DFT results

Task: estimate the DFT-r2SCAN result for LaAs5 (space group P21/m).
Answer: energy above the convex hull 27 meV/atom, cohesive energy Ec 3.64 eV per atom and calculated density 5.69 g cm⁻³

Q: What does DFT-r2SCAN give for triclinic Cs₂SiO₂(OH)₂ (space group P1̄, no. 2)?
A: The energy above the convex hull is 47 meV/atom, the cohesive energy Ec is 4.46 eV per atom and the calculated density is 3.92 g cm⁻³.

Q: What does r²SCAN+rVV10 give for orthorhombic Sr₃SiH₂ (space group Cmcm, no. 63)?
A: The energy above the convex hull is 55 meV/atom, the cohesive energy Ec is 3.08 eV per atom and the calculated density is 3.25 g cm⁻³.

Task: estimate the r²SCAN+rVV10 result for monoclinic C₄H₉ClN₂ (space group C2/c, no. 15).
Answer: energy above the convex hull 134 meV/atom, cohesive energy Ec 4.18 eV per atom and calculated density 1.39 g cm⁻³

Q: What does r²SCAN+U give for KYCu2O4 (space group P4/mmm)?
A: The energy above the convex hull is 12 meV/atom and the calculated density is 5.08 g cm⁻³.

Task: estimate the DFT-r2SCAN result for monoclinic CsLi₂(OH)₃ (space group P2₁/m, no. 11).
Answer: energy above the convex hull 0.0 meV/atom, cohesive energy Ec 3.74 eV per atom and calculated density 3.22 g cm⁻³

Q: What does DFT-r2SCAN give for monoclinic Sr₃ZrTi₂O₉ (space group C2/m, no. 12)?
A: The energy above the convex hull is 17 meV/atom, the cohesive energy Ec is 6.55 eV per atom and the calculated density is 5.22 g cm⁻³.

Q: What does DFT-r2SCAN give for monoclinic SrOsO₅ (space group Cc, no. 9)?
A: The energy above the convex hull is 45 meV/atom, the cohesive energy Ec is 5.11 eV per atom, the calculated density is 5.88 g cm⁻³ and the formation energy per atom including spin-orbit coupling is -1.665 eV per atom.

Q: What does r²SCAN+U give for monoclinic Ba₄MgPu₃O₁₂ (space group C2/m, no. 12)?
A: The energy above the convex hull is 19 meV/atom and the calculated density is 7.80 g cm⁻³.

In experiments on PuCl3 (P63/m), the density is 5.78 g/cm³.
Task: estimate the r²SCAN+U result for PuCl3 (space group P63/m).
Answer: energy above the convex hull 0.0 meV/atom and calculated density 5.68 g cm⁻³

Task: estimate the DFT-r2SCAN result for monoclinic LaTiF₇ (space group P2₁/c, no. 14).
Answer: energy above the convex hull 0.0 meV/atom, cohesive energy Ec 5.69 eV per atom and calculated density 3.80 g cm⁻³

Q: What does DFT-r2SCAN give for tetragonal K₂PaMoO₆ (space group I4/mmm, no. 139)?
A: The energy above the convex hull is 71 meV/atom, the cohesive energy Ec is 5.81 eV per atom, the calculated density is 5.78 g cm⁻³ and the formation energy per atom including spin-orbit coupling is -2.748 eV per atom.

Task: estimate the DFT-r2SCAN result for cubic MgCd₃O₄ (space group P4̄3m, no. 215).
Answer: energy above the convex hull 110 meV/atom, cohesive energy Ec 3.61 eV per atom and calculated density 5.87 g cm⁻³

Task: estimate the r²SCAN+rVV10 result for tetragonal Rb₂NbI₅Cl (space group I4mm, no. 107).
Answer: energy above the convex hull 7 meV/atom, cohesive energy Ec 3.14 eV per atom, calculated density 4.42 g cm⁻³ and formation energy per atom including spin-orbit coupling -1.235 eV per atom

Q: What does r²SCAN+rVV10 give for RbDyGe2I8 (space group P-1) (remark: 4f levels left out)?
A: The energy above the convex hull is 84 meV/atom and the calculated density is 4.82 g cm⁻³.

Q: What does DFT-r2SCAN give for hexagonal Dy₃AgGeS₇ (space group P6₃, no. 173) (remark: 4f levels left out)?
A: The energy above the convex hull is 10 meV/atom and the calculated density is 5.95 g cm⁻³.

Q: What does r²SCAN+rVV10 give for orthorhombic C₃H₁₀N₂TeZn (space group Pbcm, no. 57)?
A: The energy above the convex hull is 51 meV/atom, the cohesive energy Ec is 3.80 eV per atom, the calculated density is 2.54 g cm⁻³ and the formation energy per atom including spin-orbit coupling is -0.258 eV per atom.

Task: estimate the r²SCAN+rVV10 result for orthorhombic BaBi₂Te₄ (space group Cmcm, no. 63).
Answer: energy above the convex hull 50 meV/atom, cohesive energy Ec 3.22 eV per atom, calculated density 6.82 g cm⁻³ and formation energy per atom including spin-orbit coupling -0.678 eV per atom

Task: estimate the r²SCAN+rVV10 result for orthorhombic Ba₂FeSe₃ (space group Pnma, no. 62).
Answer: energy above the convex hull 21 meV/atom, cohesive energy Ec 4.63 eV per atom and calculated density 5.35 g cm⁻³

Task: estimate the DFT-r2SCAN result for monoclinic SrPd₂P₃ (space group P2₁/c, no. 14).
Answer: energy above the convex hull 22 meV/atom, cohesive energy Ec 4.16 eV per atom and calculated density 5.02 g cm⁻³

Q: What does DFT-r2SCAN give for tetragonal Li₂HfZrO₂N₂ (space group P4/mmm, no. 123)?
A: The energy above the convex hull is 43 meV/atom, the cohesive energy Ec is 6.13 eV per atom, the calculated density is 6.86 g cm⁻³ and the formation energy per atom including spin-orbit coupling is -2.320 eV per atom.

Task: estimate the r²SCAN+rVV10 result for tetragonal LaYO₂I₂ (space group P4mm, no. 99).
Answer: energy above the convex hull 21 meV/atom, cohesive energy Ec 5.92 eV per atom, calculated density 5.69 g cm⁻³ and formation energy per atom including spin-orbit coupling -3.045 eV per atom

Q: What does r²SCAN+U give for rhombohedral MnFeTi(PO₄)₃ (space group R3c, no. 161)?
A: The energy above the convex hull is 0.0 meV/atom and the calculated density is 3.31 g cm⁻³.

Q: What does r²SCAN+rVV10 give for orthorhombic C₁₂H₁₆Cu₂N₈ (space group Fdd2, no. 43)?
A: The energy above the convex hull is 201 meV/atom, the cohesive energy Ec is 4.66 eV per atom and the calculated density is 1.81 g cm⁻³.

Task: estimate the r²SCAN+rVV10 result for K2OsBr6 (space group C2/m).
Answer: energy above the convex hull 0.0 meV/atom, cohesive energy Ec 3.20 eV per atom, calculated density 4.66 g cm⁻³ and formation energy per atom including spin-orbit coupling -1.055 eV per atom

Q: What does r²SCAN+rVV10 give for cubic antiperovskite Sr3GeO (space group Pm-3m)?
A: The energy above the convex hull is 13 meV/atom, the cohesive energy Ec is 4.17 eV per atom and the calculated density is 4.61 g cm⁻³.

Task: estimate the r²SCAN+rVV10 result for orthorhombic KPb₂LaCl₈ (space group Pmmm, no. 47).
Answer: energy above the convex hull 47 meV/atom, cohesive energy Ec 3.86 eV per atom, calculated density 4.27 g cm⁻³ and formation energy per atom including spin-orbit coupling -1.985 eV per atom

Task: estimate the r²SCAN+rVV10 result for Cs2AgNbSe4 (space group Fddd).
Answer: energy above the convex hull 0.0 meV/atom, cohesive energy Ec 3.91 eV per atom and calculated density 4.71 g cm⁻³

Task: estimate the r²SCAN+U result for monoclinic Ba₂PuNbO₆ (space group C2/m, no. 12).
Answer: energy above the convex hull 0.0 meV/atom and calculated density 7.46 g cm⁻³

Task: estimate the r²SCAN+U result for monoclinic MgV₄O₈ (space group Pm, no. 6).
Answer: energy above the convex hull 81 meV/atom and calculated density 4.29 g cm⁻³

Q: What does r²SCAN+rVV10 give for monoclinic Sr₃NAt₃ (space group C2/m, no. 12)?
A: The energy above the convex hull is 0.0 meV/atom, the calculated density is 5.73 g cm⁻³ and the formation energy per atom including spin-orbit coupling is -1.336 eV per atom.

Task: estimate the r²SCAN+rVV10 result for triclinic C₆H₁₀MnN₈O (space group P1̄, no. 2).
Answer: energy above the convex hull 269 meV/atom, cohesive energy Ec 4.49 eV per atom and calculated density 1.76 g cm⁻³